First-principles data

At the r2SCAN+rVV10 level, ordered In<sub>0.5</sub>Al<sub>0.5</sub>Cl<sub>2</sub> (space group Pnma) shows an electron density-of-states effective mass of 2.7 m_0, a CB effective density of states at 300 K of 1.1e+20 per cm³, an energy separation to the next conduction band of 0.00 eV, an effective mass of a hole (m*<sub>h</sub>) of 2.2 m_0, an effective hole mass for density of states calculations of 4.1 m_0 and a VB effective density of states at 300 K of 2.1e+20 per cm³.

At the r2SCAN+rVV10 level, Na2Ba3PaS6 (space group C2/m) shows an electron density-of-states effective mass of 1.1 m_0, a CB effective density of states at 300 K of 2.8e+19 per cm³, a separation between the lowest conduction band and the next one of the same spin of 0.26 eV, an energy separation to the opposite-spin conduction band minimum of 0.09 eV, an effective hole mass for density of states calculations of 14 m_0 and a VB effective density of states at 300 K of 1.3e+21 per cm³.

According to DFT (r2SCAN), Li<sub>3</sub>CuNb<sub>4</sub>O<sub>12</sub> (space group P1) has an electron density-of-states effective mass of 5.4 m_0, a CB effective density of states at 300 K of 3.2e+20 per cm³, an energy separation to the next conduction band of 0.01 eV, an effective mass of a hole (m*<sub>h</sub>) of 9.0 m_0, an effective hole mass for density of states calculations of 16 m_0 and a VB effective density of states at 300 K of 1.7e+21 per cm³.

According to r2SCAN+rVV10, Na3NpCl6 (space group R-3) has an electron density-of-states effective mass of 26 m_0, a CB effective density of states at 300 K of 3.4e+21 per cm³, a separation between the lowest conduction band and the next one of the same spin of 0.17 eV, an energy separation to the opposite-spin conduction band minimum of 0.78 eV, an effective mass of a hole (m*<sub>h</sub>) of 30 m_0 and an effective hole mass for density of states calculations of 10 m_0.

According to DFT (r2SCAN), Rb<sub>2</sub>Mg<sub>2</sub>O<sub>3</sub> (space group P2<sub>1</sub>/c) has an electron density-of-states effective mass of 0.36 m_0, a CB effective density of states at 300 K of 5.5e+18 per cm³, an energy separation to the next conduction band of 2.41 eV, an effective mass of a hole (m*<sub>h</sub>) of 9.9 m_0, an effective hole mass for density of states calculations of 19 m_0 and a VB effective density of states at 300 K of 2.1e+21 per cm³.

At the r2SCAN+U level, vanadium dioxide(R) shows an electron density-of-states effective mass of 1.8 m_0, a CB effective density of states at 300 K of 6.1e+19 per cm³, a separation between the lowest conduction band and the next one of the same spin of 0.00 eV, an energy separation to the opposite-spin conduction band minimum of 0.92 eV, an effective mass of a hole (m*<sub>h</sub>) of 3.1 m_0 and an effective hole mass for density of states calculations of 2.7 m_0.

According to r2SCAN+rVV10, barium hexaselenohypodiphosphate (Ba<sub>2</sub>P<sub>2</sub>Se<sub>6</sub>) (space group P2<sub>1</sub>/c) has an electron density-of-states effective mass of 2.6 m_0, a CB effective density of states at 300 K of 1.1e+20 per cm³, an energy separation to the next conduction band of 0.00 eV, an effective mass of a hole (m*<sub>h</sub>) of 1.6 m_0, an effective hole mass for density of states calculations of 3.3 m_0 and a VB effective density of states at 300 K of 1.5e+20 per cm³.

According to r2SCAN+rVV10, KTbSnCl<sub>6</sub> (space group P-31c) has an electron density-of-states effective mass of 3.1 m_0, a CB effective density of states at 300 K of 1.4e+20 per cm³, an energy separation to the next conduction band of 0.00 eV, an effective mass of a hole (m*<sub>h</sub>) of 21 m_0, an effective hole mass for density of states calculations of 22 m_0 and a VB effective density of states at 300 K of 2.6e+21 per cm³.

According to r2SCAN+rVV10, K<sub>2</sub>PtTe<sub>2</sub> (space group Immm) has an electron density-of-states effective mass of 0.80 m_0, a CB effective density of states at 300 K of 1.8e+19 per cm³, an energy separation to the next conduction band of 2.03 eV, an effective mass of a hole (m*<sub>h</sub>) of 0.87 m_0, an effective hole mass for density of states calculations of 0.83 m_0 and a VB effective density of states at 300 K of 1.9e+19 per cm³.

According to r2SCAN+U, BaMnV<sub>2</sub>O<sub>8</sub> (space group P-3) has an electron density-of-states effective mass of 14 m_0, a CB effective density of states at 300 K of 1.3e+21 per cm³, a separation between the lowest conduction band and the next one of the same spin of 0.00 eV, an energy separation to the opposite-spin conduction band minimum of 0.39 eV, an effective mass of a hole (m*<sub>h</sub>) of 5.1 m_0 and an effective hole mass for density of states calculations of 11 m_0.

At the r2SCAN+rVV10 level, C<sub>8</sub>H<sub>2</sub>ClIN<sub>2</sub>S<sub>2</sub>Se<sub>2</sub> (space group Pc) shows an electron density-of-states effective mass of 7.1 m_0, a CB effective density of states at 300 K of 4.7e+20 per cm³, an energy separation to the next conduction band of 0.00 eV, an effective mass of a hole (m*<sub>h</sub>) of 4.6 m_0, an effective hole mass for density of states calculations of 4.6 m_0 and a VB effective density of states at 300 K of 2.5e+20 per cm³.

At the r2SCAN+rVV10 level, Rb<sub>2</sub>SrCeBr<sub>8</sub> (space group P2/m) shows an electron density-of-states effective mass of 28 m_0, a CB effective density of states at 300 K of 3.8e+21 per cm³, an energy separation to the next conduction band of 0.12 eV, an effective mass of a hole (m*<sub>h</sub>) of 24 m_0, an effective hole mass for density of states calculations of 14 m_0 and a VB effective density of states at 300 K of 1.3e+21 per cm³.

According to DFT (r2SCAN), magnesium titanium phosphate (MgTi<sub>4</sub>(PO<sub>4</sub>)<sub>6</sub>) (space group R-3) has an electron density-of-states effective mass of 17 m_0, a CB effective density of states at 300 K of 1.7e+21 per cm³, an energy separation to the next conduction band of 0.01 eV, an effective mass of a hole (m*<sub>h</sub>) of 2.2 m_0, an effective hole mass for density of states calculations of 2.9 m_0 and a VB effective density of states at 300 K of 1.2e+20 per cm³.

According to r2SCAN+rVV10, RbNaAl₂Cl₈ (space group R3̄) has an electron density-of-states effective mass of 0.43 m_0, a CB effective density of states at 300 K of 7e+18 per cm³, an energy separation to the next conduction band of 1.32 eV, an effective mass of a hole (m*<sub>h</sub>) of 10 m_0, an effective hole mass for density of states calculations of 19 m_0 and a VB effective density of states at 300 K of 2e+21 per cm³.

At the DFT (r2SCAN) level, NaV<sub>2</sub>SbO<sub>8</sub> (space group C2/m) shows an electron density-of-states effective mass of 6.9 m_0, a CB effective density of states at 300 K of 4.6e+20 per cm³, an energy separation to the next conduction band of 0.60 eV, an effective mass of a hole (m*<sub>h</sub>) of 2.3 m_0, an effective hole mass for density of states calculations of 5.7 m_0 and a VB effective density of states at 300 K of 3.4e+20 per cm³.

According to r2SCAN+rVV10, Rb<sub>3</sub>CeAc<sub>2</sub>S<sub>6</sub> (space group C2/m) has an electron density-of-states effective mass of 7.6 m_0, a CB effective density of states at 300 K of 5.3e+20 per cm³, a separation between the lowest conduction band and the next one of the same spin of 0.00 eV, an energy separation to the opposite-spin conduction band minimum of 0.05 eV, an effective hole mass for density of states calculations of 19 m_0 and a VB effective density of states at 300 K of 2e+21 per cm³.